Calculated properties

## Ir-Zn compound IrZn2 (Cmcm)
r2SCAN meta-GGA results
L*: 78
CIELAB a*: 1
yellowness (b*): 6
metric chroma C*ab: 6

## Ti3NbSn2 (Cmmm)
r2SCAN meta-GGA results
L*: 78
CIELAB a*: 0.00
yellowness (b*): 6
metric chroma C*ab: 6

## Sr-Pd-Pt compound Sr2PdPt2 (Immm)
r2SCAN meta-GGA results
L*: 70
CIELAB a*: 2
yellowness (b*): -4
metric chroma C*ab: 4

## lanthanum aluminum silicide La2AlSi2 (Pbam)
r2SCAN meta-GGA results
L*: 79
CIELAB a*: 0.00
yellowness (b*): 4
metric chroma C*ab: 4